crystal	functional	remark	result
I4/mcm Ir₃Si (001)/Fm3̄m ZrN (100)	r2SCAN+rVV10	-	W_sep 3.75 J/m²; minimum distance across the interface d_min 2.72 Å; contact potential difference (CPD) 3.30 eV
Ag(111) on V-ended V2AlC(0001) (211 MAX structure)	r2SCAN+rVV10	-	W_sep 3.17 J/m²; W_adh (upper limit 2 × metal surface energy) 2.48 J/m²; contact angle 0 deg; interface distance d_int 2.41 Å
I4̄2m Cu₂WS₄ (001)/I4₁/amd TiO₂ (112)	r2SCAN+rVV10	-	W_sep 0.29 J/m²; minimum distance across the interface d_min 2.98 Å; interfacial dipole shift -0.53 eV
Ni (001)/TaN-terminated ε-TaN-structured TaN (112̄1)	r2SCAN+rVV10	-	W_sep 3.57 J/m²; W_adh (upper limit 2 × metal surface energy) 3.57 J/m²; contact angle 77.1 deg; interface distance d_int 1.82 Å
Cmcm ScGe₂ (010)/Cmce Bi₂TeO₆ (010)	r2SCAN+rVV10	this method failed a lab check: work of separation	W_sep 3.31 J/m²
Fm3̄m PbSe (100)/R3̄m KLaS₂ (101̄4)	r2SCAN+rVV10	-	W_sep 0.817 J/m²; minimum distance across the interface d_min 2.90 Å; interfacial dipole shift 1.08 eV
P6/mmm LaCu₂ (101̄0)/F4̄3m TiPtGe (110)	r2SCAN+rVV10	this method failed a lab check: work of separation	W_sep 3.30 J/m²
Pna2₁ ZnCl₂ (010)/I4̄2d CuGaS₂ (110)	r2SCAN+rVV10	-	W_sep 0.661 J/m²; minimum distance across the interface d_min 2.24 Å; interfacial dipole shift 0.405 eV
Fm3̄m GeTe (100)/Pa3̄ PtP₂ (100)	r2SCAN+rVV10	-	W_sep 1.67 J/m²; minimum distance across the interface d_min 2.42 Å; interfacial dipole shift -1.02 eV
Fm3̄m TmN (100)/P4₂/mnm MgSb₂O₆ (001), lattice match 2	r2SCAN+rVV10	-	W_sep 2.47 J/m²; minimum distance across the interface d_min 2.17 Å; interfacial dipole shift -2.71 eV
P6₂22 NbSi₂ (0001)/Fm3̄m ErAs (100)	r2SCAN+rVV10	-	W_sep 2.05 J/m²; minimum distance across the interface d_min 2.67 Å; contact potential difference (CPD) -0.08 eV
P4mm PbTiO₃ (100)/Pnnm FeP₂ (101)	r2SCAN+rVV10	-	W_sep 1.75 J/m²; minimum distance across the interface d_min 1.68 Å; interfacial dipole shift -0.70 eV